When amorphous W67Ni33 is calculated with DFT-r2SCAN (remark: a learned potential made the glass; some cells are partly ordered; this method failed its lab check), the total thermal conductivity (600 K) is 11.3 W/(m K).
When amorphous Cu75La25 is calculated with DFT-r2SCAN (remark: a learned potential made the glass; this method failed its lab check), the total thermal conductivity (600 K) is 11.3 W/(m K).
We ran DFT-r2SCAN on amorphous Ni40Pd40P20 (remark: a learned potential made the glass; this method failed its lab check) and found that its total thermal conductivity (100 K) is 2.48 W/(m K), its total thermal conductivity (150 K) is 3.54 W/(m K), its total thermal conductivity (200 K) is 4.55 W/(m K), its total thermal conductivity (250 K) is 5.55 W/(m K), its total thermal conductivity (400 K) is 8.54 W/(m K) and its total thermal conductivity (500 K) is 10.5 W/(m K).
We ran DFT-r2SCAN on Al₄₅Ca₅₅ amorphous alloy (remark: a learned potential made the glass; this method failed its lab check) and found that its total thermal conductivity (100 K) is 1.34 W/(m K), its total thermal conductivity (150 K) is 1.87 W/(m K), its total thermal conductivity (200 K) is 2.38 W/(m K), its total thermal conductivity (250 K) is 2.87 W/(m K), its total thermal conductivity (400 K) is 4.33 W/(m K) and its total thermal conductivity (500 K) is 5.33 W/(m K).
We ran DFT-r2SCAN on amorphous Ta76Ti24 (remark: a learned potential made the glass; some cells are partly ordered; this method failed its lab check) and found that its total thermal conductivity (600 K) is 10.6 W/(m K).
When Mg₀.₇Cu₀.₃ amorphous alloy is calculated with DFT-r2SCAN (remark: a learned potential made the glass; this method failed its lab check), the total thermal conductivity (100 K) is 4.38 W/(m K), the total thermal conductivity (150 K) is 6.27 W/(m K), the total thermal conductivity (200 K) is 8.01 W/(m K), the total thermal conductivity (250 K) is 9.69 W/(m K), the total thermal conductivity (400 K) is 14.9 W/(m K) and the total thermal conductivity (500 K) is 18.9 W/(m K).
When Ta₃₇Zr₆₃ amorphous alloy is calculated with DFT-r2SCAN (remark: a learned potential made the glass; some cells are partly ordered; this method failed its lab check), the total thermal conductivity (600 K) is 11.7 W/(m K).
When Al₂₇Nb₁₈Ti₅₅ amorphous alloy is calculated with DFT-r2SCAN (remark: a learned potential made the glass; some cells are partly ordered; this method failed its lab check), the total thermal conductivity (600 K) is 8.88 W/(m K).